Simulation summary

[DFT (PBEsol)] orthorhombic TiWMoCo₅ in Amm2: volume of the conventional unit cell (16 atoms) = 190.6 Å³, volume per atom = 11.91 Å³
[DFT (PBEsol)] CdHgSeTe in P3m1: volume of the conventional unit cell = 252.1 Å³, number of formula units Z = 2